When orthorhombic calcium orthostannate (Ca2SnO4) (Imma, No. 74) is calculated with r2SCAN + spin-orbit coupling, the spin-orbit-induced spin splitting in the valence band is 0.00 meV, the spin-splitting parameter α of the valence band is 0.00 eV Å, the spin splitting of the conduction band is 0.00 meV and the SOC-induced spin-splitting parameter α (conduction band) is 0.00 eV Å.